formula & space group & system & theory & remark & calculated band gap [eV] \\
\hline
YNiIn & Pnma & - & MS0 & - & 0.00 \\
ordered Sr0.5Ca0.5AgAs & P-3m1 & - & HSEsol & - & 0.40 \\
CsTlPu2Cl8 & P2/m & - & HSE06 & - & 3.61 \\
VTaO4 & P2_1/c & (001) face, film thickness 10.0 Å & PBEsol & - & 0.00 \\
Rb24La7ReO24 & Pm & - & r2SCANh & - & 0.73 \\
Hf2SnGeO8 & Cmm2 & - & TASK & - & 4.26 \\
Sc2InAlN4 & R-3m & +0.75% biaxial strain in the (0001) plane & r2SCAN & - & 1.78 \\
CdPdAu6 & I4/mmm & at 6 GPa & HSE06 & - & 0.00 \\
Ca4SmO(BO3)3 & Cm & - & HSE06 & 4f levels left out & 6.16 \\
Fr2K2OBr2 & I4/mmm & lattice parameters set to Fr2K2OI2 values & HSE06 & - & 2.14 \\
SrHgSi & P63/mmc & - & HSE12s & - & 0.00 \\
Sc2CF2 & R-3m & +1.5% (0001) biaxial strain & HSE06+D3 & - & 2.01 \\
Y2IrNi3 & R-3m & on the lattice of Sc2IrNi3 & HSE06 & - & 0.00 \\
WZrS2Se2 & P3m1 & +0.8% (0001) biaxial strain & LDA & - & 0.00 \\
RbCdIn6 & P4/mmm & - & r2SCAN & - & 0.00 \\
ordered Ga0.2Al0.8P & Imm2 & lattice parameters set to GaAl4As5 values & PBEsol & - & 1.65 \\
Sc3GaO6 & P-3m1 & - & evGW@r2SCAN & - & 4.82 \\
GdNi2Ir3 & P6/mmm & - & r2SCAN & - & 0.00 \\
RbSn2(AsO4)3 & R-3c & - & HSE06 & - & 4.22 \\
Ti2Mo3S & P4/nmm & - & rev-vdW-DF2 & - & 0.00 \\
LiAuGa2Te4 & I-42m & - & HSE06 & - & 0.94 \\
LaBi2O4F & P4/mmm & - & HSE06 & - & 2.07 \\
aluminium niobate & Cmmm & - & RS-DDH & - & 3.37 \\
CaNiPd3O8 & R-3m & - & HSE06 & - & 2.92 \\
C16H10N4 & C2 & - & HSE06 & - & 3.13 \\
Ba2PtSe & R-3m & - & r2SCAN+rVV10 & - & 1.78 \\
Cs3KCu3Ag & Pmm2 & - & HSEsol+SOC & doubtful: it relaxed to a cell whose proportions differ from the given one's by over 8% & 0.00 \\
ZrNbN2 & Pmma & - & WC & - & 0.00 \\
Fe2MoO6 & R3m & - & HSE06 & - & 3.42 \\
Cs2KF3 & Immm & - & HSE06 & - & 7.40 \\
NbNi5Cu2Te2 & I4/mmm & - & r2SCAN & - & 0.00 \\
K2NiTiS4 & C2/c & - & r2SCAN+rVV10 & - & 1.04 \\